RbHgFe2Cl8 (C2/m, No. 12) | r2SCAN+U+rVV10 | E_hull 114 meV/atom | ρ 3.38 g/cm3 | SOC-corrected formation energy -1.128 eV atom⁻¹
Ca2BiBr (R-3m, No. 166), +2% strain along the [0001] axis, no transverse cell relaxation | DFT (PBEsol) | strain energy E_s 1.274 meV/atom | σ_uniaxial (tensile > 0) 0.641 GPa